Computed values

HfSeS on Mo0.75W0.25Te2; HSE06 with r2SCAN's spin-orbit shift; calculated energy gap of Mo0.75W0.25Te2 1.33 eV; calculated energy gap of HfSeS 1.41 eV
Hf2ZrIn3 in Cmmm, #65; r2SCAN; Hf–Hf nearest-neighbor distance 3.09 Å; In–In nearest-neighbor distance 3.11 Å; distance between the nearest zirconium and indium atoms 3.13 Å
AlTi2O5F in I4/m; r2SCAN, with faces that a learned potential relaxed and DFT didn't; E_form of a 5 nm particle from MLFF-relaxed slabs not re-relaxed in DFT -3.270 eV atom⁻¹
La3ScBiSb3 in Amm2, #38; r2SCAN; ρ 6.465 g/cm^3; nearest-neighbor distance averaged over all atoms 3.151 Å; a 4.554 Å; cell length b 12.87 Å; c 9.080 Å; mean bond length between the Sc site and its 6 nearest neighbours 3.103 Å
Zr2TiIn2 in C2/m, #12; r2SCAN; formation energy from the elements -0.28 eV atom⁻¹
marcasite-type FeSe2 in Pnnm, #58, F on the Se site; r2SCAN with HSE06 band edges; ε(0/+1) − Ev 0.43 eV; Ec − ε(0/+1) 1.16 eV; ε(−1/0) − Ev 0.93 eV; Ec − ε(−1/0) 0.66 eV; ε(−2/−1) − Ev 1.18 eV; Ec − ε(−2/−1) 0.41 eV
K3PuF6 in P2_1/c, #14; r2SCAN+U; calculated direct gap Eg^dir 2.32 eV; calculated band gap in the presence of spin-orbit coupling 2.02 eV
La4Zn2GaAl in R-3m, #166; r2SCAN; wavelength of the reflectance dip 600 nm; minimum reflectance of the dip 58 %
V3FeO6 in R3, #146; HSE06; formation energy from the elements -2.49 eV atom⁻¹
In3CrO6 in R-3; r2SCAN+U and HSE06; wavenumber ν̃ of the most intense IR line 416 cm-1; intensity of the strongest IR band 1987 km/mol; sum of IR intensities 6908 km/mol; highest polar longitudinal optical phonon frequency 669 cm-1
Ag4HgGe2S7 in Cc, #9; r2SCAN; C44 14.1 GPa; C55 17.3 GPa; C66 11.8 GPa; C15 7.1 GPa; C25 1.3 GPa; C35 5.8 GPa
InSe(0001) [P-6m2]/rhombohedral LiCoO2(10-14) interface; r2SCAN+rVV10 with HSE06 band edges; valence-band edge of InSe above that of LiCoO2 0.84 eV; conduction-band edge of InSe above that of LiCoO2 -2.31 eV